Computed values

r2SCAN predicts that Ba2Cu3MgF14 in P-1 has an E_f of -2.82 eV atom⁻¹.

HSE06 gives Ca3BN3 in P4/mmm an E_f of -1.08 eV atom⁻¹.

AM05 gives SrAl2Se4 in P4/nbm an E_f of -1.23 eV atom⁻¹.

r2SCAN gives CuReO4 in I41cd an E_f of -1.43 eV atom⁻¹.

r2SCAN gives Sc2Co3Al in P63/mmc an E_f of -0.38 eV atom⁻¹.

LDA gives In2Ga2PSbAs2 in Pm an E_f of -0.20 eV atom⁻¹.

PBEsol predicts that ScFe2GeC in Cmcm has an E_f of -0.43 eV atom⁻¹.

r2SCAN gives ScPd2Zn3 in P6/mmm an E_f of -0.59 eV atom⁻¹.